Calculated properties

At the vdW-DF3-opt2 level, Na3ScTiS5 [Cm] shows a crystal density of 2.77 g/cm3 and a formation energy ΔE$_{cp}$ relative to the most competing phases of 35 meV per atom.

According to r2SCAN+rVV10, NbPSe [Immm] has a crystal density of 6.44 g/cm3, a formation energy ΔE$_{cp}$ relative to the most competing phases of 40 meV per atom, a crystal binding energy relative to isolated atoms of 5.20 eV per atom and a Fermi-level density of states of 0.36 per eV per atom.